Computed values

DFT (r2SCAN) predicts that Ga₄Ni₅Nb [No. 166] has a heat of formation of -0.37 eV per atom.
DFT (r2SCAN) predicts that Rb3(N3)Br2 [C2/m] has a V/N of 31.8 A^3/atom.
hybrid DFT (HSE06) predicts that PdCuTlSe₅ [No. 11] has a calculated bandgap energy of 1.37 eV.
DFT (r2SCAN) gives In₂CaN₂ [No. 194] a smallest principal effective mass of holes of 0.17 m0, a maximum eigenvalue of the hole effective-mass tensor of 3.05 m0, a hole density-of-states effective mass of 1.96 m0, a splitting between the top two valence bands at the VBM of 0.57 eV, a minimum energy spacing between the highest and second-highest valence bands near the band edge of 0.43 eV and an energy separation between the VBM and the opposite-spin valence band edge of 0.00 eV.
r²SCAN+U predicts that TcNiF₆ [No. 87] has a heat of formation of -2.40 eV per atom.
SevenNet-0 (machine-learned potential) predicts that ordered CuIn₀.₅Al₀.₅O₂ [No. 12] (-1% equibiaxial strain in (001)) has a lowest zone-centre optic mode frequency (negative when imaginary) of 97.83 1/cm.
PET-OMat-S+D3(BJ) (machine-learned potential) predicts that AlGaInSb₃ [No. 6] has a modulus of rigidity (Hill average) of 23.87 GPa, a Young's modulus (Voigt–Reuss–Hill average) of 61.35 GPa, a frequency of the highest optical mode at Γ in the computed cell of 310.6 1/cm, a polycrystalline Poisson's ratio ν (Hill average) of 0.285, an empirically predicted hardness HV of 3.605 GPa and a polycrystalline longitudinal sound velocity of 3.919 km s⁻¹.
DFT (r2SCAN) gives C14 Be₂V [No. 194] a shear modulus of 135 GPa and an E-modulus of 314 GPa.